First-principles data

Compound  Symmetry  System  Functional  Remark  Defect formation energy E^f for a mid-gap Fermi level [eV]
cubic Y$_{2}$O$_{3}$  -  magnesium-for-yttrium substitution ($\mathrm{Mg_{Y}}$), 24d site (0.28, 0, 0.25), growth conditions most favorable to the defect  r2SCAN with HSE06 band edges  further charges may be stable  0.85
CdAlSbTe  R3m  Te on Sb's site, in the growth that favours it most  r2SCAN+rVV10 with HSE06 band edges  -  0.43
orthorhombic GaTeCl  Pnnm  tellurium interstitial ($\mathrm{Te_{i}}$), at the chemical potential limit most favorable to the defect  r2SCAN+rVV10 with HSE06 band edges  further charges may be stable  1.80
corundum-type Mg$_{4}$Nb$_{2}$O$_{9}$  -  missing magnesium atom ($\mathrm{v_{Mg}}$), 4d position, fractional coordinates 1/3, 2/3, 0.02, growth conditions that best promote this defect  r2SCAN with HSE06 band edges  -  1.68
Sr3P4  Fdd2  Se on P's site, site 16b at 0.09 0.17 0.99, in the growth that favours it most  r2SCAN+rVV10 with HSE06 band edges  -  1.12
orthorhombic CaMgSi  Pnma  missing magnesium atom ($\mathrm{v_{Mg}}$), at the chemical potential limit most favorable to the defect  r2SCAN with HSE06 band edges  -  1.34
hexagonal ordered W$_{0.5}$Mo$_{0.5}$Se$_{2}$  P$\bar{6}$m2  selenium on the tungsten site ($\mathrm{Se_{W}}$), at the chemical potential limit most favorable to the defect  r2SCAN+rVV10 with HSE06 band edges  further charges may be stable  3.00
Be2C  Fm-3m  Al on Be's site, in the growth that favours it most  r2SCAN with HSE06 band edges  -  1.58
triclinic SrY$_{2}$Si$_{3}$O$_{10}$  P$\bar{1}$  zirconium-for-yttrium substitution ($\mathrm{Zr_{Y}}$), 2i, frac. coords. 0.34 0.24 0.69, growth conditions minimizing the defect's E$_{form}$  r2SCAN with HSE06 band edges  -  -0.52
trigonal ordered MoSe$_{1.5}$S$_{0.5}$  P3m1  missing sulfur atom ($\mathrm{v_{S}}$), at the chemical potential limit most favorable to the defect  r2SCAN+rVV10 with HSE06 band edges  -  1.98
cubic ordered Mg$_{0.125}$Cd$_{0.875}$Te  F$\bar{4}$3m  dysprosium-for-cadmium substitution ($\mathrm{Dy_{Cd}}$), 4b position, fractional coordinates 0.5, 0.5, 0.5, optimal growth conditions for forming the defect  r2SCAN+rVV10 with HSE06 band edges  further charges may be stable  0.86
orthorhombic La$_{3}$InO$_{6}$  Cmc2$_{1}$  lanthanum interstitial ($\mathrm{La_{i}}$), at the chemical potential limit most favorable to the defect  r2SCAN with HSE06 band edges  further charges may be stable  1.72
Mg2(BO3)F  Pnma  Mg vacancy, site 4c at 0.13 0.25 0.57, in the growth that favours it most  r2SCAN with HSE06 band edges  further charges may be stable  0.26
orthorhombic Ca$_{2}$Ge  Pnma  missing calcium atom ($\mathrm{v_{Ca}}$), Wyckoff 4c, x = 0.02, y = 0.25, z = 0.18, in the chemical potential limit that most favors the defect  r2SCAN with HSE06 band edges  -  1.10
wollastonite-1A (CaSiO$_{3}$)  -  lithium-for-calcium substitution ($\mathrm{Li_{Ca}}$), 2i, frac. coords. 0.03 0.25 0.01, growth conditions minimizing the defect's E$_{form}$  r2SCAN with HSE06 band edges  further charges may be stable  0.39
ZrGeO4  I41/a  Zr vacancy, in the growth that favours it most  r2SCAN with HSE06 band edges  further charges may be stable  3.99